Calculations on CsScMnCl6 (P312) (on the lattice of CsScMnBr6) with HSE06+BSE yield a lowest direct exciton binding energy of 1.850 eV, an EX (lowest bright state) of 3.307 eV and a n(589 nm) with excitonic effects of 1.676.

With DFT (LDA), we obtain for Mg₃ZnS₂Te₂ (No. 25) (remark: doubtful) a direction-averaged hole mass mh (harmonic mean) of 0.560 m₀.

Calculations on CaZnSbF (P4/nmm) with r2SCAN + SOC (remark: The undoped crystal's own electrons and holes change the coefficient by 10 μV/K or more up to 10¹⁹ per cm³ at 600 K and up to 10¹⁹ at 900 K, and the second set's often at heavier doping and lower temperature too. Those values, of which some even have their sign reversed, hang on the gap, and on giving electrons and holes the same relaxation time. r2SCAN usually makes a gap too narrow. HSE06 gives these bands a gap of 0.76 eV) yield an undoped electrical conductivity over relaxation time along the a axis at 300 K of 0.0029 ×10¹⁸ per Ω m s, an undoped electrical conductivity over relaxation time along the a axis at 600 K of 0.31 ×10¹⁸ per Ω m s, an undoped electrical conductivity over relaxation time along the a axis at 900 K of 1.9 ×10¹⁸ per Ω m s, an undoped conductivity σ along lattice vector c divided by scattering time τ at 300 K of 5.8e-05 ×10¹⁸ per Ω m s, an undoped conductivity σ along lattice vector c divided by scattering time τ at 600 K of 0.0038 ×10¹⁸ per Ω m s and an undoped conductivity σ along lattice vector c divided by scattering time τ at 900 K of 0.016 ×10¹⁸ per Ω m s.

With DFT-r2SCAN, we obtain for U₃Co₄Ge₇ (No. 139) an atomic volume of 17 Å^3/atom.

Calculations on Cr₂CN (No. 187) (1 + 1 superlattice) with DFT-PBEsol yield an atomic volume of 8 Å^3/atom.

With DFT-r2SCAN, we obtain for Ca₄Ga₂N (No. 141) an EFG Vzz (Ga) of -3.96 ×10²¹ V/m², a ηQ(Ga) of 0.40, a Ga quadrupolar coupling magnitude of 16.4 MHz, a highest Ga NQR frequency of 8.40 MHz, an EFG Vzz (N) of -0.24 ×10²¹ V/m² and a ηQ(N) of 0.00.

With DFT-PBEsol, we obtain for Hg substituting for Zn in Ni2AuZn (P4/mmm) (1 in 8) an average DOS within approximately ±0.4 eV of the Fermi level of 1.030 states/eV per atom, a degree of spin polarisation around EF of -24.08 %, a total spin magnetic moment of the cell of 3.638 μB and a largest single-site spin moment (m_max) of 0.254 μB.

Calculations on Sr₅CaAg₂ (No. 71) with DFT-r2SCAN yield a ratio of absorption cross-section to particle volume for a small sphere suspended in water at wavelengths of 400 to 700 nm of 67 μm²/μm³ and a ratio of absorption cross-section to particle volume for a small sphere suspended in water at wavelengths of 700 to 1350 nm of 6.6 μm²/μm³.